DFT results

hybrid DFT (HSE06) run on Cs2O (Fm-3m) finished: calculated E_g = 2.82 eV; vs measured: Cs2O (R-3m): band gap = 2.0 eV (approximate)
DFT (PBEsol) run on LaIn2BiSe4 (P2/m, monoclinic), (010) in-plane biaxial strain of -1.2% finished: calculated E_g = 0.00 eV
DFT (PBEsol) run on VMo3N4 (P-6m2) finished: calculated E_g = 0.00 eV
hybrid DFT (HSE06) run on Rb4MnF6 (R-3c, rhombohedral) finished: calculated E_g = 4.66 eV
DFT (r2SCAN) run on Ni4Au2Si7 (C2/m), (001) surface, 7.5 Å film finished: calculated E_g = 0.00 eV
hybrid DFT (HSE06) run on CsNiUTe3 (Cmcm) finished: calculated E_g = 1.23 eV
hybrid DFT (HSE06) run on Na2Ag2HfSe4 (C2/m, monoclinic) finished: calculated E_g = 1.12 eV
DFT (r2SCAN) run on CaIrZn (C2/m, monoclinic) finished: calculated E_g = 0.00 eV